First-principles data

PbZnNCl (P3m1) by PBE+D3(BJ) => cell volume V 90.35 Å³, number of atoms in the cell 4, volume per atom 22.59 Å³
AlInGa2O6 (P-3m1) by MACE-MPA-0 (machine-learned potential) => cell volume V 110.2 Å³, number of formula units Z 1, volume per atom 11.02 Å³
TiAlCu<sub>2</sub> (P4/nmm) by EAM (force field) (remark: doubtful: it relaxed to a cell whose proportions differ from the given one's by over 8%) => cell volume V 117.0 Å³, number of formula units Z 2
B2 NiAl (Pm-3m) by PET-OMAD-S (machine-learned potential) => cell volume V (2 atoms) 23.47 Å³
CuGa3P2Se2 (P-4m2) by HSE06 hybrid DFT => cell volume V 170.0 Å³, number of atoms in the cell 8
ZnPS<sub>3</sub> (R-3) by r2SCAN+D3(BJ) => cell volume V (hexagonal axes, 30 atoms) 586.9 Å³, volume per atom 19.56 Å³
LaPt<sub>3</sub>Al<sub>2</sub> (P6/mmm) by r2SCAN meta-GGA => cell volume V 108.9 Å³, number of atoms in the cell 6, volume per atom 18.16 Å³
MgFeF<sub>4</sub> (C2/c) by DFT (PBEsol) => cell volume V 267.8 Å³, number of atoms in the cell 24
Nb<sub>3</sub>Ti<sub>2</sub>Ge<sub>3</sub> (P6<sub>3</sub>/mcm) by PET-OMat-S (machine-learned potential) => cell volume V (16 atoms) 262.7 Å³
Hf3ZrO8 (P-4m2) by PET-MAD-S 1.6 (machine-learned potential) => cell volume V 133.9 Å³, number of atoms in the cell 12
ZrTi<sub>3</sub> (Pmm2) by r2SCAN meta-GGA => cell volume V 75.52 Å³, number of formula units Z 1, volume per atom 18.88 Å³
zincochromite (ZnCr<sub>2</sub>O<sub>4</sub>) by r2SCAN+D4 => cell volume V (56 atoms) 571.8 Å³
FeSeO (P2<sub>1</sub>/c) by PET-OMat-S (machine-learned potential) => cell volume V 190.5 Å³, number of formula units Z 4
NiCo<sub>2</sub>MnO<sub>6</sub> (R3) by r2SCAN+U => cell volume V (hexagonal axes, Z = 3) 270.6 Å³, volume per atom 9.020 Å³
CaTm<sub>2</sub>S<sub>4</sub> (Pnma) by r2SCAN meta-GGA => cell volume V 640.6 Å³, number of atoms in the cell 28
pyrochlore La<sub>2</sub>Ti<sub>2</sub>O<sub>7</sub> by DFT (PBE) => cell volume V 1152 Å³, number of atoms in the cell 88, volume per atom 13.09 Å³
Hf<sub>16</sub>Ni<sub>31</sub>InAl<sub>16</sub> (I-4m2) by r2SCAN meta-GGA => cell volume V 1789 Å³, number of formula units Z 2
MgIn<sub>2</sub>Se<sub>4</sub> (I-42m) by MACE-MPA-0 (machine-learned potential) => cell volume V (14 atoms) 416.4 Å³
Mg<sub>2</sub>InHf<sub>3</sub>Ir<sub>6</sub> (Immm) by BEEF-vdW => cell volume V 402.1 Å³, number of atoms in the cell 24
Cs<sub>2</sub>MnF<sub>5</sub> (P4/mmm) by DFT (PBEsol) => cell volume V 169.2 Å³, number of formula units Z 1, volume per atom 21.15 Å³
BaLaPd8B2 (P6/mmm) by r2SCAN meta-GGA => cell volume V 203.4 Å³, number of formula units Z 1
BaRh2B2 (I4/mmm) by r2SCAN meta-GGA => cell volume V (Z = 2) 174.9 Å³
Hg<sub>3</sub>Zn<sub>3</sub>Se<sub>2</sub>S<sub>2</sub>Te<sub>2</sub> (Cm) by HSE06 hybrid DFT => cell volume V (24 atoms) 647.4 Å³, volume per atom 26.97 Å³
Ta<sub>5</sub>Si<sub>2</sub>C<sub>7</sub> (R3m) by r2SCAN+rVV10 => cell volume V (hexagonal axes, Z = 3) 503.2 Å³, volume per atom 11.98 Å³
TiTaRu<sub>2</sub> (R-3m) by r2SCAN meta-GGA => cell volume V (hexagonal axes, 24 atoms) 361.9 Å³, volume per atom 15.08 Å³
Ti<sub>2</sub>MoAl<sub>3</sub> (Cmmm) by PET-OMat-S (machine-learned potential) => cell volume V 189.7 Å³, number of atoms in the cell 12
LaSF (P-6m2) by HSE06 hybrid DFT => cell volume V 59.35 Å³, number of formula units Z 1, volume per atom 19.78 Å³
CuSi<sub>2</sub>P<sub>3</sub> (Cc) by r2SCAN meta-GGA => cell volume V 427.4 Å³, number of atoms in the cell 24
SrCuSF (P4/nmm) by HSE06 hybrid DFT => cell volume V (Z = 2) 136.2 Å³
rock-salt HfC by DFT (PBEsol) => cell volume V (8 atoms) 97.77 Å³
SrAg4PbO4 (C2) by DFT (PBE) => cell volume V 382.0 Å³, number of formula units Z 2, volume per atom 19.10 Å³
HfCo2Si (P4/mmm) by DFT (PBEsol) => cell volume V (4 atoms) 50.38 Å³